First-principles data

Fe2Rh5Ge (Pbam) by r2SCAN → mean formation energy of a set of vacancies 1.74 eV
PtNiAgAl3 (P4mm) by MACE-MPA-0 (machine-learned potential) (remark: doubtful: it relaxed to a cell whose proportions differ from the given one's by over 8%) → wavenumber of the lowest-lying optical phonon at the Brillouin zone centre (negative if imaginary) 38.97 cm^-1
β-Ta2N(10-10) grown on fcc Ni(110) by r2SCAN+rVV10 → separation work 4.29 J m-2, shortest nearest-neighbor distance across the interface 1.90 Å, Φ(film) − Φ(substrate) -0.0619 eV
C2H8CoN2O4Te2 (P2_1/c), pressure: 8 GPa by HSE06 → highest spin moment of any atom 2.633 Bohr magnetons
Sc3Pt4Ga4 (Immm) by r2SCAN → electronic density of states N(EF) with SO coupling 0.53 per eV per atom
AgAsS (Pnma) by r2SCAN → band center ε_3p − E_VBM of occupied S states -3.87 eV
LaRh (Pnma) by r2SCAN → optical dielectric constant (real part, 633 nm) -0.38, absorptive part ε2 of the complex permittivity for 633 nm light 29
CeZnSbO (P4/nmm), at 300 K by r2SCAN → median group velocity of heat-carrying phonons along the direction of highest thermal conductivity 1.7 km/s, median lifetime of phonons carrying heat along the best-conducting direction 5.5 ps
Ba3Al2Sn2 (Immm) by PBEsol + SOC → electron–phonon mass-enhancement parameter λ 0.32, Σλ_ν/λ for the three lowest phonon branches (ν = 1–3) 14 %, superconducting critical temperature Tc 0.00 K, Tc (anisotropic) 0.00 K, γ (with electron-phonon mass enhancement) 9.0 mJ/(K² mol of formula units), sum of the spin-up and spin-down DOS at the Fermi energy 0.42 per eV per atom
NO2 (P-1) by r2SCAN+rVV10 → calculated energy band gap 3.0 eV
La5PdAg4 (P4/mmm) by r2SCAN → 5d-projected electron count per La site in the occupied bands 2.2, normalized first moment of the occupied La 5d projected density of states about EF -1.80 eV, 4f-projected electron count per La site in the occupied bands 0.2, normalized first moment of the occupied La 4f projected density of states about EF -1.61 eV, 4d-projected electron count per Pd site in the occupied bands 9.2, normalized first moment of the occupied Pd 4d projected density of states about EF -3.22 eV
Cu6TaNbTe8 (P-4m2) by r2SCAN+rVV10 → lattice vibrational free energy at 50 K 24 meV atom⁻¹, lattice vibrational free energy at 100 K 19 meV atom⁻¹, lattice vibrational free energy at 200 K -6 meV atom⁻¹, lattice vibrational free energy at 298 K -41 meV atom⁻¹, lattice vibrational free energy at 600 K -194 meV atom⁻¹, lattice vibrational free energy at 1000 K -456 meV atom⁻¹
GaAlF6 (R-3), self-trapped electron polaron by r2SCAN → polaron binding energy 0.82 eV, depth of the level below the bottom of the conduction band 3.32 eV, strain energy of the distorted lattice 2.50 eV, activation energy for hopping 0.73 eV
Ba3FeS5 (Pnma) by r2SCAN+rVV10 (remark: without LO-TO splitting) → highest optical phonon frequency at Γ 412 cm^-1
KSrVO4 (Pnma) by r2SCAN → VB1–VB2 splitting 0.00 eV
Mg3Al2N4 (C2/c), at a temperature of 600 K by r2SCAN → a-axis phonon thermal conductivity κph 4.4 W/(m K), LTC along the b-axis 4.9 W/(m K), κL,c 5.4 W/(m K)
BaSrZnP2 (Cmc2_1) by r2SCAN+rVV10 → u_rms(Ba) along a at 298 K 0.098 Å, b-axis RMS displacement of Ba at 298 K 0.099 Å, Ba c-axis RMS displacement at 298 K 0.121 Å, u_rms(Sr) along a at 298 K 0.090 Å, b-axis RMS displacement of Sr at 298 K 0.104 Å, Sr c-axis RMS displacement at 298 K 0.089 Å
Y3PdO6 (R-3) by r2SCAN → Pugh's ratio B/G 2.78, speed of sound (longitudinal) 6.30 km/s, shear wave velocity 3.11 km/s, mean sound velocity vm 3.49 km/s, Debye characteristic temperature 429 K, κ_min 1.2 W/(m K)
CaY2ZrO6 (R3) by r2SCAN → Fröhlich α (electrons) 2.39, polaronic binding energy of a conduction electron 188 meV, average ħω_LO 76 meV
NaSiSe2 (P2/m), (001) surface by r2SCAN+rVV10 → surface energy σ 0.3 J m-2
Zr3Ti3CoSe2 (P-62m) by r2SCAN → minimum titanium–cobalt bond distance d_min 2.44 Å, minimum zirconium–selenium bond distance d_min 2.78 Å
Na4MnPu3S8 (R-3m) by r2SCAN → mean Bader charge on sodium atoms 0.86 e, mean Bader charge on manganese atoms 1.30 e, mean Bader charge on plutonium atoms 1.88 e, mean Bader charge on sulfur atoms -1.30 e
Pb3TiO6 (Cmc21), holes by r2SCAN + SOC (remark: The undoped crystal's own electrons and holes change the coefficient by 10 μV/K or more up to 10¹⁸ per cm³ at 900 K, and the second set's often at heavier doping and lower temperature too. Those values hang on the gap, and on giving electrons and holes the same relaxation time. r2SCAN usually makes a gap too narrow. HSE06 gives these bands a gap of 1.93 eV) → (PF/τ)_max (300 K) 12 ×10¹⁰ W/(m K² s), (PF/τ)_max (600 K) 16 ×10¹⁰ W/(m K² s), (PF/τ)_max (900 K) 17 ×10¹⁰ W/(m K² s)
Ti2TaAl (Cmcm) by r2SCAN → optical dielectric constant (real part, 633 nm) 2.8, absorptive part ε2 of the complex permittivity for 633 nm light 22